First-principles data

C12H30N2O14 in P-1 by r2SCAN+rVV10 → bulk modulus B_0 12 GPa
BaSi6 in Cmcm by r2SCAN meta-GGA → bulk modulus B_0 79 GPa
Zn4Cu4Ca3 in I-43m by r2SCAN meta-GGA → bulk modulus B_0 67 GPa
GaAl2Li3O6 in C2/m by SevenNet-0 (machine-learned potential) → bulk modulus B_0 127 GPa
VYB4 in Pbam by r2SCAN meta-GGA → bulk modulus B_0 214 GPa
BiAg5Y6 in Immm by r2SCAN meta-GGA → bulk modulus B_0 69 GPa
Y4SnTe2Se in P2/m by r2SCAN+rVV10 → bulk modulus B_0 67 GPa
TaCsF3 in P6_3/mmc by PET-MAD-S 1.6 (machine-learned potential) → bulk modulus B_0 37 GPa